r²SCAN+rVV10 predicts that Cu₂ZnSiTe₂S₂ (C2) has a total magnetic moment per atom of 0.0 μB/atom.
r²SCAN with spin–orbit coupling predicts that mobile holes (h⁺) in TbTaO₄ (terbium tantalate) (P2/c) has a Seebeck coefficient at 300 K and a carrier concentration of 1e+18 cm⁻³ of 600 uV/K, a Seebeck coefficient at 300 K and a carrier concentration of 1e+19 cm⁻³ of 403 uV/K, a Seebeck coefficient at 300 K and a carrier concentration of 1e+20 cm⁻³ of 216 uV/K and a Seebeck coefficient at 300 K and a carrier concentration of 1e+21 cm⁻³ of 81 uV/K.
r²SCAN+U predicts that CaAg2NiF6 (Pmmn) has a ΔH_f of -2.4 eV atom⁻¹.
DFT-r2SCAN gives Hf₈RhCu₃ intermetallic (P4/mmm) an interband part of Im ε(ω) at a photon energy of 3 eV of 17 and an interband part of Im ε(ω) at a photon energy of 5 eV of 10.
DFT-r2SCAN predicts that Hf4Ti2Al3N3 (C2/c) has a g(E_F) of 0.37 per eV per atom.
DFT-PBEsol predicts that NbAu intermetallic (Pmma) has a min. optical phonon freq. at Γ (imag. as negative) of 78.02 cm^-1.
MS-B86bl predicts that IrTiCu₆ intermetallic (P4/mmm) has an electronic density of states near the Fermi level (within about 0.2 eV) of 0.863 states/eV per atom.
r²SCAN shifted to the HSE06 gap gives Gd2ZnPo2O6(SO4)2 (P-1) a direct absorption onset at α = 1 μm⁻¹ of 5.65 eV, a calculated absorption onset energy minus bandgap of 0.21 eV, a direct absorption onset at α = 10 μm⁻¹ of 6.29 eV, a direct-transition absorption coefficient α(589 nm) of 0.00 per μm and an ideal solar conversion efficiency of a 0.5 micron thick PV cell without phonon-assisted absorption of 0.0 %.
HSE06 with spin–orbit coupling predicts that GaAs/In0.25Al0.0625Ga0.6875As0.9375P0.0625 on GaAs(001) has a conduction band step from GaAs to In₀.₂₅Al₀.₀₆₂₅Ga₀.₆₈₇₅As₀.₉₃₇₅P₀.₀₆₂₅ of -0.145 eV, a valence band step from In₀.₂₅Al₀.₀₆₂₅Ga₀.₆₈₇₅As₀.₉₃₇₅P₀.₀₆₂₅ to GaAs of -0.0366 eV, a calculated E_g(GaAs) of 1.30 eV and a calculated E_g(In₀.₂₅Al₀.₀₆₂₅Ga₀.₆₈₇₅As₀.₉₃₇₅P₀.₀₆₂₅) of 1.12 eV.
DFT-HSE06 predicts that TaMoN2 (Pmma) (remark: doubtful: it includes the strain energy of another functional's geometry) has a ΔH_f of -0.7 eV atom⁻¹.
r²SCAN with spin–orbit coupling gives Ag2CdGeTe3Se (Cm) (remark: The undoped crystal's own electrons and holes change the coefficient by 10 μV/K or more up to 10¹⁸ per cm³ at 300 K, up to 10¹⁹ at 600 K and up to 10²⁰ at 900 K, and the second set's often at heavier doping and lower temperature too. Those values, of which some even have their sign reversed, hang on the gap, and on giving electrons and holes the same relaxation time. r2SCAN usually makes a gap too narrow. HSE06 gives these bands a gap of 0.50 eV) an intrinsic conductivity per unit relaxation time (σ/τ) at T = 300 K of 0.045 ×10¹⁸ per Ω m s, an intrinsic conductivity per unit relaxation time (σ/τ) at T = 600 K of 0.50 ×10¹⁸ per Ω m s and an intrinsic conductivity per unit relaxation time (σ/τ) at T = 900 K of 1.6 ×10¹⁸ per Ω m s.
GW (G0W0 from r²SCAN) predicts that a neutral vacant Se site (Va_Se) (site 1 of 3) in ordered InSe₀.₅S₀.₅ (P3m1) (36-atom supercell) has a calculated largest energy gap near the Fermi level of 1.467 eV and a calculated highest occupied to lowest unoccupied eigenvalue gap of 1.467 eV.